According to r2SCAN+SOC, n-type carriers in cubic PtIn8O8 (#225) has a thermopower at room temperature for a doping level of 1e+18 cm⁻³ of -238 μV K⁻¹, a thermopower at room temperature for a doping level of 1e+19 cm⁻³ of -86 μV K⁻¹ and a thermopower at room temperature for a doping level of 1e+20 cm⁻³ of -24 μV K⁻¹. At the DFT-HSE06 level, holes in hexagonal Dy(OH)3 (P63/m) shows a thermopower at room temperature for a doping level of 1e+18 cm⁻³ of 526 μV K⁻¹, a thermopower at room temperature for a doping level of 1e+19 cm⁻³ of 330 μV K⁻¹, a thermopower at room temperature for a doping level of 1e+20 cm⁻³ of 150 μV K⁻¹ and a thermopower at room temperature for a doping level of 1e+21 cm⁻³ of 57 μV K⁻¹. According to HSE06+SOC, holes in CrP2 (C2/m) has a thermopower at room temperature for a doping level of 1e+18 cm⁻³ of 16 μV K⁻¹, a thermopower at room temperature for a doping level of 1e+19 cm⁻³ of 16 μV K⁻¹, a thermopower at room temperature for a doping level of 1e+20 cm⁻³ of 16 μV K⁻¹ and a thermopower at room temperature for a doping level of 1e+21 cm⁻³ of 13 μV K⁻¹. According to HSE06+SOC, n-type carriers in rhombohedral Rb2Pb(SeO4)2 (#166) has a thermopower at room temperature for a doping level of 1e+18 cm⁻³ of -495 μV K⁻¹, a thermopower at room temperature for a doping level of 1e+19 cm⁻³ of -300 μV K⁻¹, a thermopower at room temperature for a doping level of 1e+20 cm⁻³ of -128 μV K⁻¹ and a thermopower at room temperature for a doping level of 1e+21 cm⁻³ of -48 μV K⁻¹. At the HSE06+SOC level, n-type carriers in tetragonal CuGaCl4 (#112) shows a thermopower at room temperature for a doping level of 1e+18 cm⁻³ of -403 μV K⁻¹, a thermopower at room temperature for a doping level of 1e+19 cm⁻³ of -212 μV K⁻¹ and a thermopower at room temperature for a doping level of 1e+20 cm⁻³ of -68 μV K⁻¹. According to HSE06+SOC, holes in the valence band of monoclinic AsSe2 (#12) has a thermopower at room temperature for a doping level of 1e+18 cm⁻³ of 486 μV K⁻¹, a thermopower at room temperature for a doping level of 1e+19 cm⁻³ of 289 μV K⁻¹, a thermopower at room temperature for a doping level of 1e+20 cm⁻³ of 103 μV K⁻¹ and a thermopower at room temperature for a doping level of 1e+21 cm⁻³ of 38 μV K⁻¹. At the r2SCAN+SOC level, holes in the valence band of orthorhombic Pb5Zr2Ti3O15 (#25) shows a thermopower at room temperature for a doping level of 1e+18 cm⁻³ of 489 μV K⁻¹, a thermopower at room temperature for a doping level of 1e+19 cm⁻³ of 295 μV K⁻¹, a thermopower at room temperature for a doping level of 1e+20 cm⁻³ of 122 μV K⁻¹ and a thermopower at room temperature for a doping level of 1e+21 cm⁻³ of 37 μV K⁻¹. According to HSE06+SOC, electrons in Ba3LaIrO6 (R-3c) has a thermopower at room temperature for a doping level of 1e+18 cm⁻³ of -551 μV K⁻¹, a thermopower at room temperature for a doping level of 1e+19 cm⁻³ of -354 μV K⁻¹, a thermopower at room temperature for a doping level of 1e+20 cm⁻³ of -166 μV K⁻¹ and a thermopower at room temperature for a doping level of 1e+21 cm⁻³ of -41 μV K⁻¹.